Calculated properties

Compound; Space group; System; Theory; Remark; ΔHf (EF = E_VBM + Eg/2) [eV]
monoclinic KSi2P3; No. 15; P interstitial (P_i), at the chemical potential limit most favorable to the defect; r²SCAN with HSE06 band edges; -; 1.41
tetragonal Ag2BeSiS4; No. 82; Ag vacancy (VAg), 2c site at fractional coordinates (0, 0.5, 0.25), growth optimized for forming this defect; r²SCAN with HSE06 band edges; -; -0.29
tetragonal RbNaS; No. 129; substitutional Sm impurity at the Na site (SmNa), at the chemical potential limit most favorable to the defect; r²SCAN+rVV10 with HSE06 band edges; further charges may be stable; -0.13
monoclinic Pt2SnS6; No. 12; substitutional F impurity at the S site (FS), 4i site at (0.33, 0, 0.9), under the growth conditions most favorable for the defect; r²SCAN+rVV10 with HSE06 band edges; -; 1.09